PBE run on LiZrCoSn (F-43m) finished: ρ_calc = 7.32 g/cm³, formation energy ΔE_cp relative to the most competing phases = -56 meV atom⁻¹, crystal binding energy relative to isolated atoms = 4.49 eV per atom